When Ca3Al2Ge4 (C2/m) is calculated with r2SCAN, the L* (CIELAB colour) is 77, the colour parameter a* is 0.00, the b* coordinate in CIELAB colour space is 1 and the chroma C* is 1.
When TiIr2Zn (Fm-3m) is calculated with r2SCAN, the average Bader charge of Ti is 1.62 e, the average Bader charge of Ir is -1.07 e and the average Bader charge of Zn is 0.52 e.
When BaCuPuSe3 (Cmcm) is calculated with r2SCAN+rVV10, the zz component of the Ba electric-field-gradient tensor in its principal axis system is 2.31 ×10²¹ V/m², the η_Q(Ba) is 0.34, the absolute value of eQV_zz/h at the barium nucleus is 13.2 MHz, the position of the highest-frequency peak in the barium NQR spectrum is 6.71 MHz, the zz component of the Cu electric-field-gradient tensor in its principal axis system is -1.29 ×10²¹ V/m² and the η_Q(Cu) is 0.55.
When B3N2P (I-4m2) (uniaxially strained by -1.6% along [110]) is calculated with r2SCANh, the calculated energy band gap is 1.90 eV.
When cesium hexachloroprotactinate(IV) (P-3m1) is calculated with HSE06, the calculated min. direct gap is 3.39 eV.
We ran r2SCAN on Li2Cu2ZrS4 (C2/m) and found that its ΔE_hull is 21 meV/atom, its atomisation energy per atom is 4.37 eV/atom and its mass per unit volume is 3.89 g/cm^3.
When GaIn3As4 (P-3m1) (+1.5% shear strain between [1-100] and [0001]) is calculated with r2SCAN, the average nearest-neighbor distance is 2.774 Å, the minimum first-shell distance around In is 2.825 Å and the longest In bond length in the first coordination shell is 2.890 Å.
When Na3Ce3CrO8 (R-3m) is calculated with HSE06, the calculated energy band gap is 0.00 eV.
We ran r2SCAN on Sc2Zr2Rh3 (R-3m) and found that its Fermi-level density of states is 0.49 per eV per atom.
When ScTi2Co9 (R-3m) is calculated with r2SCAN, the volume magnetization μ_0M is 0.86 T and the spin polarization P at the Fermi energy is -49 %.
When MgRuSi (Pnma) is calculated with r2SCAN, the average volume per atom is 15.3 Å³/atom.
When NaS2 (I-42d) is calculated with r2SCAN, the bulk modulus B is 23 GPa.
When Cr2VTe4 (C2/m) is calculated with r2SCAN, the volume magnetization μ_0M is 0.60 T and the spin polarization P at the Fermi energy is 98 %.
When YLaIrZn (F-43m) is calculated with HSE06, the calculated energy band gap is 0.00 eV.
We ran r2SCAN+rVV10 on a randomly mixed alloy of HfxZr1−xS2 (x = 0.371) (P-3m1) and found that its mean first-shell distance R for Hf–S pairs is 2.54 Å and its mean first-shell distance R for Zr–S pairs is 2.56 Å.
When Bi2ZnF8 (C2/m) is calculated with r2SCAN (remark: without LO-TO splitting), the highest-frequency Γ mode without LO–TO splitting is 531 cm-1.
We ran r2SCAN on SrLaMg2Ru (P4/mmm) and found that its wavelength of the dip in R(λ) is 620 nm and its reflectance at the local minimum of the reflection spectrum is 38 %.
When YScZn (Pnma) is calculated with r2SCAN, the LSPR quality factor −ε′/ε″ (λ = 633 nm) is 0.06, the solar-weighted absorptance of an optically thick sample is 44 %, the luminous transmittance T_lum for a 10 nm thin film is 28 %, the energy width ΔE of the hyperbolic window is 0.00 eV and the ⟨ε_2^inter⟩ (800–2500 nm) is 39.
We ran PET-OMAD-S (machine-learned potential) on BaYTeSeH (Pmmm) and found that its average volume per atom is 28.1 Å³/atom.
When Fr2KGaCl6 (Fm-3m) is calculated with r2SCAN+rVV10 shifted to the HSE06 gap, the E_onset (direct absorption, α = 10/μm) is 5.89 eV, the direct-transition absorption coefficient α(589 nm) is 0.00 per μm and the ideal PCE at 0.5 μm absorber thickness (direct transitions only) is 0.0 %.
We ran r2SCAN on In4Al4NAs7 (R3m) (at 1 GPa) and found that its lowest zone-centre optic mode frequency (negative when imaginary) is 27.11 cm-1.
When Cs3UPu2S6 (C2/m) is calculated with r2SCAN+rVV10, the ΔH_f is -1.90 eV/atom.
When Ca2Au7Sn2 (C2/m) is calculated with r2SCAN, the ε_1 at 633 nm is -9.5 and the imaginary permittivity ε″ at 633 nm is 16.
We ran r2SCAN+rVV10 on Pd3Te4 (C2/m) and found that its bulk modulus B is 85 GPa.